We ran r²SCAN on the (10-10) surface of MoCr2 (P63/mmc) (12.4 Å film) and found that its surface energy γ is 3.2 J/m².
We ran r²SCAN on Mg₄AuSn (R3̄m, No. 166) and found that its reflectance trough wavelength is 520 nm and its reflectivity at the dip is 30 %.
When Sc₄RuCo (I422, No. 97) (pressurized to 4 GPa) is calculated with TM, the electronic DOS in a window of about ±0.2 eV centered on the Fermi energy is 0.958 states/eV per atom.
When La3PuO7 (Cmcm) is calculated with r2SCAN+U, the opposite-spin valence band edge below the VBM is 0.35 eV and the opposite-spin conduction band edge above the CBM is 0.43 eV.
We ran r²SCAN on MgTiCu₂ (P4/mmm, No. 123) and found that its ρλ along the worst axis is 17.0 ×10⁻¹⁶ Ω m².
When TiCu₂ (P6/mmm, No. 191) is calculated with LDA, the electronic DOS in a window of about ±0.4 eV centered on the Fermi energy is 0.734 states/eV per atom.
When MnInCr₄S₈ (F4̄3m, No. 216) is calculated with r²SCAN, the shear elastic modulus is 34.1 GPa, the Young's modulus E is 90.0 GPa, the Poisson ratio is 0.32, the ρ is 3.96 g cm⁻³, the bulk modulus is 83.1 GPa and the universal anisotropic index is 0.43.
We ran r2SCAN+rVV10 on NbTeSe4 (C2/c) and found that its unscreened Drude ħω_p is 1.86 eV, its lowest of the three principal unscreened plasma energies is 1.16 eV, its first (lowest) plasmon energy is 19.98 eV, its percentage of solar radiation absorbed by an opaque slab is 54 % and its spectral extent of optical hyperbolicity is 0.00 eV.
We ran r2SCAN+rVV10 on glassy In₀.₇₁Al₀.₂₂Zn₀.₀₇O₁.₄₆₅ (remark: a learned potential made the glass; this method failed its lab check; its conductivities tend to be low) and found that its thermal conductivity at 600 K from Allen-Feldman theory is 0.886 W/(m K).
When Li₂ScPuO₆ (R3, No. 146) is calculated with r2SCAN+U, the electric field gradient V_zz at Sc is -0.193 ×10²¹ V/m², the asymmetry parameter of the electric field gradient at Sc is 0.00, the magnitude of e²qQ/h at the Sc site is 1.03 MHz and the highest ν_NQR(Sc) is 0.220 MHz.
We ran PET-OMat-S (machine-learned potential) on TaVAl₆ (Cmmm, No. 65) (ε_biax = -2% in the (010) plane) and found that its cell volume per atom is 15 A^3/atom.
When YTa₃O₉ (P1, No. 1) is calculated with r²SCAN, the 44 component of the elastic stiffness tensor in Voigt notation is 54.0 GPa, the 55 component of the elastic stiffness tensor in Voigt notation is 54.7 GPa, the 66 component of the elastic stiffness tensor in Voigt notation is 116 GPa, the 14 component of the elastic stiffness tensor in Voigt notation is 5.4 GPa, the 15 component of the elastic stiffness tensor in Voigt notation is -1.0 GPa and the 16 component of the elastic stiffness tensor in Voigt notation is -8.0 GPa.
We ran r2SCAN+U on Ba₂ZrMoO₆ (I4/mmm, No. 139) and found that its effective hole mass parallel to the ab plane is 4.8 m₀ and its hole effective mass along [001] is 4.3 m₀.
When MgPtAu₂O₄ (P2/m, No. 10) is calculated with r²SCAN, the b-axis hole effective mass is 0.21 m₀, the valence-band hole effective mass at an angle of 2° to a is 0.51 m₀ and the hole eff. mass (2° from ab-plane normal) is 1.6 m₀.
We ran r2SCAN+U on Mg₃MnO₂(BO₃)₂ (C2/m, No. 12) (for T = 600 K) and found that its lattice thermal conductivity κ_L is 10 W/(m K), its isotope-pure lattice thermal conductivity (LTC) is 10 W/(m K), its lattice thermal conductivity including grain-boundary scattering (100 nm grains) is 8.0 W/(m K), its thermal diffusivity α (lattice only) is 2.7 mm²/s, its volumetric heat capacity at constant volume is 3.82 MJ/(m³ K) and its mode-heat-capacity-weighted average anharmonic linewidth as a percentage of frequency is 2.1.
We ran r2SCAN+rVV10 on CrSiTe₄ (C2/m, No. 12) and found that its exfoliation energy is 19.9 meV Å⁻², its E_exfoliation is 85 meV/atom, its exfoliation energy E_exf with the layer frozen at its bulk geometry is 26.8 meV Å⁻², its Fermi-level DOS of the isolated layer is 0.21 per eV per atom and its monolayer work function is 5.26 eV.